Crystal & Method & Remark & Result \\
\hline
RuB$_2$(100) [Pmmn]/CsBr(110) [Pm$\bar{3}$m] & r2SCAN+rVV10 & this method failed a lab check: work of separation & separation work 0.45 J m⁻² \\
Fe(100) [Im$\bar{3}$m]/Si$_3$N$_4$(10$\bar{1}$0) [P6$_3$/m] & r2SCAN+rVV10 & this method failed a lab check: work of separation & separation work 2.81 J m⁻² \\
KCl(110) [Fm$\bar{3}$m]/Ca$_3$WO$_6$(010) [P2$_1$/c] & r2SCAN+rVV10 & - & separation work 0.796 J m⁻²; shortest film–substrate distance 2.47 Å; interface dipole barrier -1.94 eV \\
Nb(110) on HfN(110) (rock salt structure) & r2SCAN+rVV10 & - & ideal work of separation (W$_{sep}$) 3.80 J m⁻²; work of adhesion (limited to the metal's work of cohesion) 3.80 J m⁻²; contact angle (CA) 58 °; film–substrate separation 1.99 Å \\
Fd-3m LiGa(110) on I-42d ZnSnSb2(110) & r2SCAN+rVV10 & this method failed a lab check: work of separation & separation work 1.49 J m⁻² \\
MoSe$_2$(0001) [P6$_3$/mmc]/K$_3$Sb(0001) [P6$_3$/mmc] & r2SCAN+rVV10 & - & separation work 0.382 J m⁻²; shortest film–substrate distance 3.15 Å; interface dipole barrier 1.95 eV \\
Fe(110) [Im$\bar{3}$m]/LaInO$_3$(001) [Pnma], lattice match 2 & r2SCAN+rVV10 & this method failed a lab check: work of separation & separation work 2.46 J m⁻² \\
Cmcm ZrSi2(021) on P63/mmc Ru(0001) & r2SCAN+rVV10 & - & separation work 4.43 J m⁻²; shortest film–substrate distance 2.25 Å; ΔΦ (ZrSi$_2$ relative to Ru) -0.328 eV \\